Formula, Space group, System, Theory, Remark, Result, experiment
AlZn2AgO4, "I-42m, No. 121", -, DFT-PBEsol, -, VRH shear modulus G 27.80 GPa; polycrystalline Young's modulus (Hill) 78.21 GPa; stiffness matrix element C11 176.5 GPa; stiffness matrix element C12 141.0 GPa; stiffness matrix element C13 125.0 GPa, -
LiBrO4·3H2O, "P63mc, No. 186", free holes, r2SCAN + SOC, -, 900 K Seebeck coefficient when doped to 1e+18 carriers per cubic centimeter 827 μV/K; 900 K Seebeck coefficient when doped to 1e+19 carriers per cubic centimeter 629 μV/K; 900 K Seebeck coefficient when doped to 1e+20 carriers per cubic centimeter 431 μV/K; 900 K Seebeck coefficient when doped to 1e+21 carriers per cubic centimeter 236 μV/K, -
MoWTaP3, "Cm, No. 8", -, DFT-PBEsol, -, min. optical phonon freq. at Γ (imag. as negative) 127.7 cm-1; λ_ep 0.326; average distance an electron travels between collisions at 300 K 7.410 nm, -
HgAu2SiSeTe3, "P1, No. 1", -, DFT-r2SCAN, doubtful: it includes the strain energy of another functional's geometry, enthalpy of formation -0.06 eV atom⁻¹, -
Cs2Lu7CCl18, R-3, -, r2SCAN+rVV10, -, enthalpy of formation -2.46 eV atom⁻¹, -
Hg3BeSTe3, "Pmm2, No. 25", -, DFT-PBEsol, -, enthalpy of formation -0.17 eV atom⁻¹, -
Bi3YLa2, "P-3m1, No. 164", -, r2SCAN+rVV10, -, calculated E_gap with SO coupling 0.00 eV, -
Ba3Zn4Ga2, C2/m, -, DFT-r2SCAN, -, shear modulus of elasticity 10.3 GPa; Young's modulus E 28.0 GPa; transverse contraction ratio 0.37; crystallographic density D_x 5.24 g/cm³; bulk modulus −V(∂P/∂V) 34.9 GPa; elastic anisotropy (universal index) 0.31, -
"tetragonal SnO(001)/tetragonal HfO2(001) interface, fit 2", -, -, r2SCAN+rVV10, -, ideal work of separation 0.240 J m-2; d_min (film–substrate) 3.03 Å; interface dipole -0.133 eV, -
"Fm-3m Al(100) on F-43m InP(100), fit 2", -, -, r2SCAN+rVV10 with HSE06 band edges, this method failed a lab check: a barrier's change between two metals on one substrate, Schottky barrier height for electrons 0.583 eV; Schottky barrier height for holes 0.799 eV, "Al on InP: Schottky barrier for electrons 0.5 eV (300 K, n-type; average where reported values spread), Schottky barrier for holes 0.92 eV ((100) face, 300 K, p-type, chemically etched surface, photoresponse)"
SrCa2O3, P-3m1, "Ca vacancy, in the growth that favours it most", r2SCAN with HSE06 band edges, -, formation energy ΔE_f with the Fermi level at the center of the bandgap 0.83 eV, -
Sr2MgPt2Al, Ibam, -, DFT-r2SCAN, -, magnitude of C_Q(Mg) 1.92 MHz; max. NQR freq. (Mg) 0.520 MHz; electric field gradient V_zz at Al 0.35 ×10²¹ V/m²; magnitude of C_Q(Al) 1.23 MHz; max. NQR freq. (Al) 0.356 MHz, -